| compound | space group | experiment | functional | vibrational entropy (50 K) [J/(mol K)] | vibrational entropy (100 K) [J/(mol K)] | vibrational entropy (200 K) [J/(mol K)] | vibrational entropy (298 K) [J/(mol K)] | vibrational entropy (600 K) [J/(mol K)] | vibrational entropy (1000 K) [J/(mol K)] |
|---|---|---|---|---|---|---|---|---|---|
| monoclinic K$_2$S$_2$O$_7$ | C2/c | standard entropy = 255 J/(mol K) (298 K) | r²SCAN | 32 | 88 | 178 | 245 | 395 | 521 |
| tetragonal CsRb$_2$SiF$_7$ | P4/mbm | - | r²SCAN | 55 | 134 | 251 | 336 | 508 | 644 |
| orthorhombic C$_4$H$_4$CdN$_{10}$ | Pbcn | - | r²SCAN+rVV10 | 19 | 59 | 139 | 211 | 397 | 581 |
| monoclinic NiMnP$_2$O$_7$ | C2 | - | r²SCAN+U | 11 | 44 | 118 | 183 | 330 | 458 |
| tetragonal LuPt$_2$Si$_2$ | P4/nmm | - | r²SCAN | 26.0 | 67.5 | 130.0 | 174.0 | 257.0 | 320.0 |
| tetragonal AgCd$_2$GaS$_4$ | I$\bar{4}$2m | - | r²SCAN | 50.4 | 113.6 | 213.6 | 284.0 | 416.8 | 517.6 |
| perovskite SrHfS$_3$ | Pnma | - | r²SCAN | 19.0 | 57.5 | 121.5 | 166.0 | 250.0 | 313.0 |
| orthorhombic YF$_3$ | Cmcm | YF3 (Pnma): standard entropy = 88.7 J/(mol K) (298 K) | r²SCAN | 3.6 | 18.4 | 56.4 | 87.6 | 151.6 | 201.2 |